* B-type samarium(III) oxide: DFT (PBEsol) volume of the conventional unit cell (30 atoms) 440.4 Å³
* Ag₄Si₂TeSe₅ (space group Cm): r2SCAN meta-GGA volume of the conventional unit cell 616.7 Å³, number of formula units Z 2, volume per atom 25.70 Å³
* Pd₂SiS₆ (space group C2/m): rev-vdW-DF2 volume of the conventional unit cell 339.4 Å³, number of atoms in the cell 18, volume per atom 18.86 Å³
* BaAu₂P₄ (space group Fddd): DFT (PBEsol) volume of the conventional unit cell 1240 Å³, number of atoms in the cell 56
* YSc₃Al₄Sn₄ (space group Cm): DFT (PBEsol) volume of the conventional unit cell 511.8 Å³, number of formula units Z 2, volume per atom 21.32 Å³
* HfZrSn₂As₂ (space group Ima2): r2SCAN meta-GGA volume of the conventional unit cell 1036 Å³, number of atoms in the cell 48
* Zn₃N₂ (zinc nitride) (space group C2/m): r2SCAN meta-GGA volume of the conventional unit cell (Z = 4) 247.6 Å³, volume per atom 12.38 Å³
* PbGeO₂ (space group P4/nmm): rev-vdW-DF2 volume of the conventional unit cell (Z = 2) 141.0 Å³
* Pd2ZrGa (space group P63/mmc): r2SCAN meta-GGA volume of the conventional unit cell 136.4 Å³, number of atoms in the cell 8, volume per atom 17.05 Å³
* Mg₅Se₂Te₃ (space group C2/m): r2SCAN meta-GGA volume of the conventional unit cell 479.0 Å³, number of formula units Z 2
* Nb2VO6 (space group C2/m): DFT (PBEsol) volume of the conventional unit cell (Z = 2) 217.0 Å³
* Hf4B2Te3 (space group R3m): r²SCAN+rVV10 volume of the conventional unit cell (hexagonal axes, Z = 3) 559.2 Å³
* CrTh₂N₃ (space group Immm): DFT (PBEsol) volume of the conventional unit cell (12 atoms) 169.2 Å³
* Sn₂Ge₂SSe₃ (space group R3m): MACE-MPA-0 (machine-learned potential) volume of the conventional unit cell (hexagonal axes) 602.6 Å³, number of formula units Z 3
* RuIr₂NbO₈ (space group Cmmm): DFT-LDA volume of the conventional unit cell (Z = 2) 258.0 Å³
* PdSi (palladium monosilicide) (space group Pmmn): DFT (PBEsol) volume of the conventional unit cell 55.86 Å³, number of formula units Z 2, volume per atom 13.97 Å³
* Na2SnS2 (space group Pbcn): r²SCAN+rVV10 volume of the conventional unit cell (40 atoms) 1030 Å³
* ferroelectric orthorhombic zirconium oxide: rigid-ion Morse (force field) volume of the conventional unit cell (Z = 4) 137.0 Å³
* K2PtS2 (space group Immm): DFT-LDA volume of the conventional unit cell (Z = 2) 223.2 Å³, volume per atom 22.32 Å³
* CoCu (space group Pmmn): DFT (PBEsol) volume of the conventional unit cell 43.39 Å³, number of atoms in the cell 4
* LiInO₂ (lithium indium oxide) (space group R-3m): r2SCAN meta-GGA volume of the conventional unit cell (hexagonal axes, 12 atoms) 130.7 Å³, volume per atom 10.89 Å³
* Co₄GaSn₃ (space group Pmmm): PET-OMat-S (machine-learned potential) volume of the conventional unit cell (8 atoms) 118.6 Å³
* WS2 (space group P21/c): MACE-MPA-0 (machine-learned potential) volume of the conventional unit cell 209.3 Å³, number of formula units Z 4, volume per atom 17.44 Å³
* Zn2ScTi2TaO10 (space group Pbcm): r²SCANh volume of the conventional unit cell 767.4 Å³, number of formula units Z 4